[HSEsol] SrSc2ZrO6 [P4/mmm, No. 123]: computed bandgap = 2.53 eV
[DFT (r2SCAN)] MnCo3Ga2 [P-3m1], at 3 GPa: computed bandgap = 0.00 eV
[hybrid DFT (HSE06)] La3O4Br [Cmcm]: computed bandgap = 5.29 eV
[r2SCAN+rVV10] WHf2Se3Te3 [Cm, No. 8], at 4 GPa: computed bandgap = 0.00 eV
[hybrid DFT (HSE06)] Mg3(OH)2F4 [Pnnm, No. 58]: computed bandgap = 7.86 eV
[HISS] CaZnIn4 [Cmcm, No. 63], (110) facet, 4.3 Å film: computed bandgap = 0.00 eV
[DFT (r2SCAN)] ZrNi2Si2 [I4/mmm, No. 139]: computed bandgap = 0.00 eV
[hybrid DFT (HSE06)] Rb2KVCl6 [C2/m, No. 12]: computed bandgap = 3.05 eV
[hybrid DFT (HSE06)] ScZrRuAg [P4mm, No. 99], (110) facet, 6.7 Å film: computed bandgap = 0.00 eV
[hybrid DFT (HSE06)] BiMgSbO6 [P321, No. 150]: computed bandgap = 2.37 eV
[hybrid DFT (HSE06)] C10H10N2O2 [P21/c]: computed bandgap = 2.90 eV
[rVV10] PbCdS2 [C2/m, No. 12]: computed bandgap = 0.88 eV